Q: What does DFT (r2SCAN) give for Ca3Au2Al4 (C2/m)?
A: The reflectance (450 nm) is 56 %, the reflectance (550 nm) is 60 %, the reflectance (633 nm) is 63 % and the reflectance (650 nm) is 63 %.

Task: estimate the hybrid DFT (HSE06) result for triclinic Li₄NbO₅ (P-1, #2).
Answer: theoretical band gap 2.1 eV

Task: estimate the DFT (r2SCAN) result for amorphous Ni-N-Si-W (22 at.% N, 9 at.% Si and 9 at.% W, balance Ni) (remark: a learned potential made the glass).
Answer: Kubo-Greenwood resistivity at 300 K 189 μΩ cm

Q: What does DFT (r2SCAN) give for monoclinic Ir₂SSeSn₂ (Pc, #7) (2/2 superlattice)?
A: The theoretical band gap is 0.6 eV.

Task: estimate the r²SCAN+U result for monoclinic CdCl₈In₂U (P2/m, #10).
Answer: magnetisation 0.060 T

Task: estimate the DFT (LDA) result for PbAs2Te4 (R-3m).
Answer: lowest optical phonon at the zone centre (negative if imaginary) 42.18 cm⁻¹

Q: What does r²SCAN with HSE06 band edges give for a-HfO₂ covered by largely disordered CaW, with 4.5 interfacial O atoms per nm² (remark: a learned potential made the glass; doubtful)?
A: The hole barrier is 4.703 eV.

Task: estimate the mTASK result for wurtzite BeO (P63mc) (on the r2SCAN structure).
Answer: theoretical least direct gap 10.25 eV
Experimentally, BeO (P63mc) has a band gap of 10.59 eV (ground-state structure, not zinc-blende).

Q: What does r²SCAN+rVV10 shifted to the HSE06 gap give for orthorhombic Br₅GeK₂Li (Cmc2₁, #36)?
A: The refractive index at 589 nm (along a) is 2.05, the refractive index at 589 nm (along b) is 2.02 and the refractive index at 589 nm (along c) is 1.98.

Q: What does r²SCAN+rVV10 give for C2/c Nb2O5(100) on R3m Sb2TeSe2(0001)?
A: The work of separation is 0.31 J/m² and the shortest distance across is 3.07 Å.

Task: estimate the hybrid DFT (HSE06) result for chalcopyrite AgInTe₂.
Answer: theoretical band gap 1.0 eV
In the lab, it shows a band gap of 0.96 eV (chalcopyrite).

Task: estimate the DFT-PBEsol result for MnRh2Ga (Fm-3m).
Answer: elastic constant C12 171.6 GPa, elastic constant C44 128.1 GPa, largest spin moment on one atom 3.370 μB, Poisson's ratio (Hill average) 0.302, longitudinal speed of sound in a polycrystal 5.814 km/s and transverse speed of sound in a polycrystal 3.098 km/s

Task: estimate the DFT (r2SCAN) result for tetragonal AlAu₂InSr (P4/nmm, #129).
Answer: width of hyperbolic range 0.00 eV and mean interband ε2 from 800 to 2500 nm 42

Task: estimate the hybrid DFT (HSE06) result for orthorhombic Ba₃Pt₄Sb₄ (Immm, #71).
Answer: theoretical band gap with spin-orbit coupling 0.00 eV

Task: estimate the DFT (r2SCAN) result for tetragonal ordered Cd₀.₅Hg₀.₅Se (P4/mmm, #123).
Answer: elastic constant C13 51.50 GPa, elastic constant C33 103.0 GPa, elastic constant C44 24.86 GPa, Poisson's ratio (Hill average) 0.337, longitudinal speed of sound in a polycrystal 3.496 km/s and transverse speed of sound in a polycrystal 1.735 km/s

Q: What does DFT (r2SCAN) give for orthorhombic Al₄Ca₂CuPt (Amm2, #38)?
A: The mean Bader charge (Ca) is 1.36 e, the mean Bader charge (Pt) is -3.89 e, the mean Bader charge (Cu) is -2.44 e and the mean Bader charge (Al) is 0.90 e.